Calculated properties

- RuB2(001) [Pmmn] on MgH2(100) [P4_2/mnm]: r²SCAN+rVV10 with HSE06 band edges (remark: this method failed a lab check: a barrier's change between two metals on one substrate) electron barrier 1.66 eV, hole barrier 3.22 eV
- ScRh3O6 (Cmmm, No. 65): DFT (r2SCAN) net moment 0.00 μB per atom
- Y3CuGeSe7 (P6_3, No. 173), Y_Ge center, under the most favorable growth conditions for the defect: r²SCAN with HSE06 band edges (remark: further charges may be stable) formation energy with Fermi level at valence band top (charge 0) 2.85 eV, formation energy with Fermi level at valence band top (charge -1) 3.14 eV
- MgPd2Cu (I4/mmm): DFT (r2SCAN) absorption of a small sphere in water (400 to 700 nm) 21 μm²/μm³, absorption of a small sphere in water (700 to 1350 nm) 4.5 μm²/μm³
- Mg2CrBi (P4mm): r²SCAN+rVV10 largest atomic moment 3.21 μB, magnetisation 0.01 T, size of the spin polarisation at Fermi level 1 %
- Rh6SiB2 (Immm, No. 71): DFT (r2SCAN) colour CIELAB (L*) 80, colour CIELAB (a*) 0.00, colour CIELAB (b*) -1, colour CIELAB (C*) 1
- Mg8MnNi15 (R-3m, No. 166): DFT (r2SCAN) lattice constant a 9.613 Å, lattice constant c 11.68 Å
- Li2EuSiTe4 (I-42m, No. 121): DFT (r2SCAN) calculated band gap 0.20 eV
- La2ZnO4 (C2/m, No. 12): DFT (r2SCAN) electron mass (along b) 0.54 m_e, electron mass (at 2° from c) 0.58 m_e, electron mass (at 2° from the normal to the bc plane) 0.66 m_e
- AuGa2 contact on AlGaSb2(110): r²SCAN with HSE06 band edges (remark: this method failed a lab check: a barrier's change between two contacts on one III–V crystal; this method failed a lab check: a barrier's change between two nitrides or other such compounds on Si or Ge) electron barrier 0.402 eV, hole barrier 0.446 eV
- AlPu3S6 (Cmc2_1, No. 36): DFT (r2SCAN) mean Bader basin volume (Al) 5.3 Å³, mean Bader basin volume (Pu) 20.7 Å³, mean Bader basin volume (S) 29.1 Å³
- Ag4MnCl7 (P1): hybrid DFT (HSE06) calculated band gap 0.00 eV
- Cs2Ni2PtSe4 (Fmmm, No. 69): r²SCAN+rVV10 energy above hull 1 meV/atom, cohesive energy 3.94 eV/atom, density 6.22 g/cm³, formation energy with spin-orbit coupling -0.783 eV/atom
- potassium hexafluoroarsenate (KAsF6) (R-3m, No. 166), Si_As center: r²SCAN with HSE06 band edges (remark: further charges may be stable) unpaired electrons (charge 0) 1, unpaired electrons (charge -1) 0.00
- HfW4Si3C8 (P3m1, No. 156): DFT (LDA) (remark: doubtful: it includes the strain energy of another functional's geometry) energy of formation 0.32 eV per atom
- TiCoAs (Pnma, No. 62): r²SCAN + SOC (remark: The undoped crystal's own electrons and holes change the coefficient by 10 μV/K or more up to 10²¹ per cm³ at 300 K, up to 10²¹ at 600 K and up to 10²¹ at 900 K, and the second set's often at heavier doping and lower temperature too. Those values, of which some even have their sign reversed, hang on the overlap, and on giving electrons and holes the same relaxation time. r2SCAN can close a real gap. HSE06 gives these bands no gap) undoped Seebeck coefficient (c, 300 K) -40 μV/K, undoped Seebeck coefficient (c, 600 K) -33 μV/K, undoped Seebeck coefficient (c, 900 K) -21 μV/K